First-principles data

r2SCAN meta-GGA gives VAu7 (space group Fm-3m) (same cell size and shape as VRh7) a frequency of the lowest Γ-point optical mode (negative values denote imaginary frequencies) of 86.08 1/cm. MACE-MPA-0 (machine-learned potential) predicts that CaMg5As4 (space group P-3m1) ((10-10) in-plane biaxial strain of -4.5%) has a frequency of the lowest Γ-point optical mode (negative values denote imaginary frequencies) of 66.82 1/cm.